HSE06 with spin-orbit coupling predicts that ScHICl in Cmc2$_{1}$ has a HSE06 spin-splitting energy ΔE at the CBM of 10 meV, an E$_{g}$ (HSE06+SOC) of 3.08 eV, a valence-band-edge spin splitting calculated with HSE06 of 2 meV, a Rashba spin-orbit coupling parameter at the top of the valence band in HSE06 of 0.12 eV Å, a difference between the minimum direct gap and the fundamental gap (HSE06+SOC) of 0.16 eV and a ΔE$_{valley}$ (VBM, HSE06) of 0.000 meV.
HSE06 with spin-orbit coupling gives the bismuth indium aluminum selenide Bi$_{2}$InAlSe$_{6}$ in Pm a HSE06 spin-splitting energy ΔE at the CBM of 6 meV, an E$_{g}$ (HSE06+SOC) of 0.62 eV, a fraction of the valence-band-edge spin texture along a single axis (HSE06) of 72 %, a valence-band-edge spin splitting calculated with HSE06 of 18 meV, a Rashba spin-orbit coupling parameter at the top of the valence band in HSE06 of 0.38 eV Å and a difference between the minimum direct gap and the fundamental gap (HSE06+SOC) of 0.11 eV.
HSE06 with spin-orbit coupling predicts that InAlP2Se8 in P222 has a HSE06 spin-splitting energy ΔE at the CBM of 2 meV, an E$_{g}$ (HSE06+SOC) of 2.41 eV, a valence-band-edge spin splitting calculated with HSE06 of 1 meV, a CBM Rashba splitting coefficient calculated with HSE06 of 0.04 eV Å, a Rashba spin-orbit coupling parameter at the top of the valence band in HSE06 of 0.04 eV Å and a difference between the minimum direct gap and the fundamental gap (HSE06+SOC) of 0.01 eV.
HSE06 with spin-orbit coupling gives copper aluminum ditelluride in I-42d a HSE06 spin-splitting energy ΔE at the CBM of 23 meV, a ΔE$_{valley}$ (VBM, HSE06) of 0.000 meV and a difference between the minimum direct gap and the fundamental gap (HSE06+SOC) of 0.02 eV.
HSE06 with spin-orbit coupling gives PbTeI$_{6}$ in R-3 a HSE06 spin-splitting energy ΔE at the CBM of 0.000 meV, an E$_{g}$ (HSE06+SOC) of 0.98 eV, a valence-band-edge spin splitting calculated with HSE06 of 0.000 meV, a CBM Rashba splitting coefficient calculated with HSE06 of 0.00 eV Å, a Rashba spin-orbit coupling parameter at the top of the valence band in HSE06 of 0.00 eV Å and a difference between the minimum direct gap and the fundamental gap (HSE06+SOC) of 0.00 eV.
HSE06 with spin-orbit coupling gives sodium bismuth fluoride in P3 a HSE06 spin-splitting energy ΔE at the CBM of 101 meV.